Within r2SCAN with HSE06 band edges, zinc-site gadolinium in chalcopyrite zinc tin phosphide (in the growth limit that most favours this defect) is found to have a formation energy at the VBM for charge state 0 of 2.83 eV and a formation energy at the VBM for charge state -1 of 4.55 eV. Barium-site potassium in triclinic Ba₄TiN₄ (P1̄) (2i site at (0.25, 0.73, 0.46), in equilibrium with the host's decomposition products) was studied in r2SCAN with HSE06 band edges, where its formation energy at the VBM for charge state 0 equals 1.61 eV and its formation energy at the VBM for charge state -1 equals 1.63 eV.